| formula | symmetry | method | result |
|---|---|---|---|
| La2ZrSn2 | Immm | SevenNet-l3i5 (machine-learned potential) | unit cell volume 309.9 Å³; number of formula units Z 2 |
| GaAlH4S2BrCl5 | P1 | r2SCAN+rVV10 | unit-cell volume (14 atoms) 297.8 Å³ |
| monoclinic barium cadmium antimonide Ba$_3$Cd$_2$Sb$_4$ | C2/m | LDA+U | cell volume 588.6 Å³; number of formula units Z 2 |
| CaMgFe4O8 | Pmn21 | PBE+U | conventional cell volume 332.6 Å³; number of formula units Z 2; volume per atom 11.88 Å³ |
| monoclinic dysprosium hafnium molybdenum oxide Dy$_2$Hf$_2$Mo$_7$O$_{28}$ | C2/c | r²SCAN | volume of the unit cell (156 atoms) 2605 Å³ |
| Zn2AsN3 | Cmc21 | r²SCAN | conventional cell volume (24 atoms) 275.5 Å³ |
| tetragonal palladium hafnium antimonide Pd$_2$HfSb | P4/mmm | r²SCAN | unit cell volume 74.56 Å³; number of atoms in the cell 4 |
| HfTiMnRh | P4mm | GGA-PBEsol | conventional cell volume 58.79 Å³; number of formula units Z 1 |
| trigonal scandium sulfide ScS$_2$ | P-3m1 | GGA-PBE | cell volume V (Z = 1) 68.25 Å³; volume per atom 22.75 Å³ |
| Hf4Zr2AlAs2 | Amm2 | HISS | unit cell volume (Z = 2) 354.3 Å³ |
| AgSn3Se4 | Cmmm | r2SCAN+rVV10 | unit cell volume 395.4 Å³; number of formula units Z 2; volume per atom 24.71 Å³ |
| defect chalcopyrite mercury selenogallate | - | PET-OMAD-S (machine-learned potential) | cell volume 354.2 Å³; number of formula units Z 2; volume per atom 25.30 Å³ |
| orthorhombic tantalum platinum silicide TaPtSi | Pnma | GGA-PBEsol | volume of the conventional unit cell 179.0 Å³; number of formula units Z 4 |
| orthorhombic barium lutetium copper selenide BaLuCuSe$_3$ | Cmcm | r2SCAN+rVV10 | conventional cell volume (Z = 4) 593.0 Å³ |
| scheelite-type CaZnF$_4$ | - | r²SCAN | unit cell volume 303.6 Å³; number of formula units Z 4; volume per atom 12.65 Å³ |
| CaCu5-type lanthanum pentanickel | - | PET-OMat-S (machine-learned potential) | volume of the unit cell (Z = 1) 85.21 Å³ |
| Ge5SSe2Te2 | R3m | GGA-PBEsol | unit cell volume (hexagonal axes, 30 atoms) 689.3 Å³; volume per atom 22.98 Å³ |
| tetragonal Sc-Pd-Al compound Sc$_5$Pd$_4$Al | P4/mmm | r²SCAN | cell volume V 182.0 Å³; number of atoms in the cell 10 |
| orthorhombic ordered PbZr$_{0.5}$Ti$_{0.5}$O$_3$ | Pmm2 | SevenNet-0 (machine-learned potential) | unit cell volume 145.0 Å³; number of atoms in the cell 10; volume per atom 14.50 Å³ |
| ScGaO3 | R3c | revPBE | conventional cell volume (hexagonal axes) 333.9 Å³; number of atoms in the cell 30 |
| monoclinic In$_3$Se$_2$S$_2$ | C2/m | PET-OMat-S (machine-learned potential) | unit-cell volume (14 atoms) 348.6 Å³ |
| trigonal Mg$_2$Ga$_2$Se$_3$S$_2$ | P-3m1 | r²SCAN | unit-cell volume 202.8 Å³; number of atoms in the cell 9; volume per atom 22.53 Å³ |
| rhombohedral ordered InAl$_{0.5}$Ga$_{0.5}$S$_3$ | R3 | MACE-MPA-0 (machine-learned potential) | cell volume V (hexagonal axes) 610.0 Å³; number of atoms in the cell 30 |
| pyrite-type osmium diselenide | - | PET-OMATPES (a learned potential that was trained on r2SCAN), at its own relaxed structure and not DFT's | unit cell volume 213.6 Å³; number of atoms in the cell 12 |